DFT results

trigonal MnSnTeO6 (P321) was studied in r2SCAN+U, where its Te 5s electron count per atom (filled states) equals 0.7, its VBM-referenced center of mass of the occupied Te 5s partial DOS equals -10.74 eV, its Te 5p electron count per atom (filled states) equals 1.2, its VBM-referenced center of mass of the occupied Te 5p partial DOS equals -6.54 eV, its O 2p electron count per atom (filled states) equals 5.1 and its VBM-referenced center of mass of the occupied O 2p partial DOS equals -3.79 eV.

tetragonal MgHf2Co3 (P4/mmm) was studied in r2SCAN with spin–orbit coupling, where its orbital magnetic moment of hafnium with spins along the a axis equals -0.006 Bohr magnetons.

monoclinic CaLa2RuC4 (C2/m) was studied in DFT (r2SCAN), where its elastic stiffness constant C11 equals 252 GPa, its elastic stiffness constant C12 equals 23.7 GPa, its elastic stiffness constant C13 equals 61.7 GPa, its elastic stiffness constant C22 equals 129 GPa, its elastic stiffness constant C23 equals 73.6 GPa and its elastic stiffness constant C33 equals 126 GPa.

the Ga0.5625In0.4375P/Ga0.4375Al0.5625As heterojunction (substrate: Ga0.4375Al0.5625As(001)) was studied in HSE06 with spin–orbit coupling, where its barrier height for electrons going from Ga0.5625In0.4375P to Ga0.4375Al0.5625As equals 0.157 eV, its barrier height for holes going from Ga0.5625In0.4375P to Ga0.4375Al0.5625As equals -0.138 eV, its theoretical bandgap of Ga0.5625In0.4375P equals 1.937 eV and its theoretical bandgap of Ga0.4375Al0.5625As equals 1.957 eV.

Within MACE-MPA-0+D3(BJ) (machine-learned potential), Be2Zn3Se3Te2 (R3m) is found to have a formation enthalpy of -0.51 eV per atom.

Within DFT (r2SCAN), CaPdPb (Pnma) is found to have a bulk modulus B0 of 65 GPa.

Te 3d in MnP-type ZrTe (reference: NiTe2, in space group 164) was studied in DFT (r2SCAN), where its core-level binding energy referenced to the Fermi level equals 573.27 eV, its core-electron binding energy shift (ΔCEBE) equals 0.65 eV, its initial-state BE shift equals 0.00 eV and its screening correction to the initial-state core-level shift equals 0.65 eV.

Within DFT (r2SCAN), orthorhombic CoSe2 (Pnma) is found to have an elastic shear modulus of 49 GPa and an E of 126 GPa.